At the r2SCAN level, Li2CrPaSe4 (P2/m) shows a net magnetic moment μ of 0.62 μB/atom.

According to r2SCAN, Hf2CrZn (P4/mmm) has a net magnetic moment μ of 0.37 μB/atom.

According to r²SCAN+U+rVV10, FeScO2Br2 (Pmm2) has a net magnetic moment μ of 0.00 μB/atom.

According to r2SCAN, ThCo2Ni3 (Cmmm) has a net magnetic moment μ of 0.57 μB/atom.